r²SCAN predicts that a La atom occupying a Zr lattice site complexed with a Ca atom occupying a Zr lattice site in baddeleyite (ZrO2) (remark: the host may rearrange around Ca_Zr–La_Zr(-1)) has a metastable transition level above valence band (-1/-2) of 1.20 eV.